According to DFT (r2SCAN), NaInSe2 (sodium indium selenide) in R-3m, no. 166 has a formation energy of -1.01 eV atom⁻¹.